DFT results

| Compound | Space group | System | Method | Remark | Result |
|---|---|---|---|---|---|
| BrCl2MnTl | P4/mmm | - | r2SCAN+U+rVV10 | - | hole effective mass in the ab plane 2.6 m0; m*_h,∥c 1.6 m0 |
| Cl2NbSSe | P-1 | - | r2SCAN+rVV10 | - | hull distance 1 meV per atom; cohesive energy of the solid 4.26 eV/atom; ρ_calc 3.96 g/cm^3 |
| TaCrP | Pnma | - | r2SCAN | - | total DOS at the Fermi energy calculated with SOC 0.38 per eV per atom; cohesive energy including spin-orbit coupling 5.48 eV/atom |
| Sc2S3 (scandium sulfide) | C2/m | uniaxial [010] strain of -2.25%, laterally clamped | PBEsol | without LO-TO splitting | highest-frequency Γ mode without LO–TO splitting 380 cm-1 |